DFT results

| Crystal | Space group | Case | Method | Remark | Result |
|---|---|---|---|---|---|
| CuBS2 | I-42d | interstitial H | DD-RSH-CAM | - | transition level above valence band (+1/-1) 1.38 eV; transition level below conduction band (+1/-1) 1.74 eV |
| beta-SnS | Cmcm | (111) surface, ending in SnS over SnS | r2SCAN+rVV10 | - | surface energy 0.32 J/m² |
| KReO4 (potassium perrhenate) | I41/a, tetragonal | mobile holes (h⁺) | r2SCAN with spin–orbit coupling | The holes are so heavy that they may hop rather than move in bands, which the calculation assumes | highest power factor over relaxation time (300 K) 12 ×10¹⁰ W/(m K² s); highest power factor over relaxation time (600 K) 14 ×10¹⁰ W/(m K² s); highest power factor over relaxation time (900 K) 14 ×10¹⁰ W/(m K² s) |
| Im-3m W(111) on P21/m PbTi3O7(001) | - | - | r2SCAN+rVV10 | this method failed a lab check: work of separation | work of separation 2.39 J/m² |
| tetragonal BiOCl | P4/nmm | - | r2SCAN+rVV10 | - | exfoliation energy 25.6 meV/Å² |
| non-crystalline Nb0.36Ti0.36Ta0.28O2.32 | - | - | r2SCAN+rVV10 | a learned potential made the glass; this method failed its lab check; its conductivities tend to be low | Allen-Feldman thermal conductivity (600 K) 0.947 W/(m K) |
| Li3Sc2US6 | C2/m, monoclinic | - | r2SCAN | - | formation energy -1.91 eV per atom |
| Mg6TiO8 | Fm-3m, cubic | at 300 K | r2SCAN | - | median free path (heat carriers) 44 nm; median speed (heat carriers) 5.4 km/s; median lifetime (heat carriers) 7.6 ps |